crystal	symmetry	method	absorption cross section per unit volume of a small sphere in water from 400 to 700 nm [μm²/μm³]	absorption cross section per unit volume of a small sphere in water from 700 to 1350 nm [μm²/μm³]
tetragonal Rh₄Zn₃Sn	P4/mmm	r2SCAN meta-GGA	17	7.2
orthorhombic GdMnB₄	Pbam	r2SCAN meta-GGA	13	5.1
Sc4ZrSb5	Immm	r²SCAN+rVV10	12	5.9
Sr3Au4Al7	C2/m	r2SCAN meta-GGA	18	4.1
tetragonal SrAuAl₆	P4/mmm	r2SCAN meta-GGA	9.8	5.4
hexagonal YMgTl	P6̄2m	r2SCAN meta-GGA	14	3.5
rhombohedral AuSn₃Te₄	R3m	r²SCAN+rVV10	11	3.0
hexagonal Y₃Mg₃CuAuAl	P6̄	r2SCAN meta-GGA	23	5.1
rhombohedral La₈P₃Te₄S	R3̄m	r²SCAN+rVV10	8.5	20
tetragonal Hf₄InGe₇	I4̄m2	r2SCAN meta-GGA	10	3.4
monoclinic La₂RuGa	P2₁/m	r2SCAN meta-GGA	14	4.8
monoclinic ZrPtZn₁₁	C2/m	r2SCAN meta-GGA	13	4.5
hexagonal CaPd₆Sn₄	P6̄m2	r2SCAN meta-GGA	20	5.8
tetragonal CaCuSb₂	P4/nmm	r2SCAN meta-GGA	23	6.4
TiFeRhGe	F-43m	r2SCAN meta-GGA	8.6	4.3
tetragonal Y₂Rh₅AgGe₂	P4/mbm	r2SCAN meta-GGA	17	4.4
tetragonal Ca₂Rh₅AgSi₂	P4/mbm	r2SCAN meta-GGA	21	5.8
orthorhombic Ca₂IrGe₃	Fmmm	r2SCAN meta-GGA	16	5.2
RbAg2Br6	C2/m	r²SCAN+rVV10	12	15
orthorhombic Ca₃InGa	Cmcm	r2SCAN meta-GGA	35	5.6
orthorhombic CaPdAl	Imma	r2SCAN meta-GGA	31	5.0
tetragonal YPdAl₆	P4/mmm	r2SCAN meta-GGA	11	4.0
orthorhombic Nb₂Ru₃Ir₃	Pmmm	r2SCAN meta-GGA	6.2	4.1
monoclinic Sr₂AgZnN	P2₁/m	r2SCAN meta-GGA	28	13
trigonal LaCu₂P₂	P3̄m1	r2SCAN meta-GGA	15	12
tetragonal La₂SnBi₄	I4/mmm	r²SCAN+rVV10	17	5.5
tetragonal BaAu₂Si₂	P4/nmm	r2SCAN meta-GGA	21	7.1
orthorhombic Sr₂Ag₃In₂	Cmcm	r2SCAN meta-GGA	20	6.9
tetragonal CaSc₃Ru₂	P4/mmm	r2SCAN meta-GGA	20	6.2
tetragonal ScRhCuZn	I4̄m2	r2SCAN meta-GGA	15	5.8
orthorhombic LaNiGe₂	Cmmm	r2SCAN meta-GGA	18	5.5
trigonal SrCaPd₂As₂	P3̄m1	r2SCAN meta-GGA	26	8.2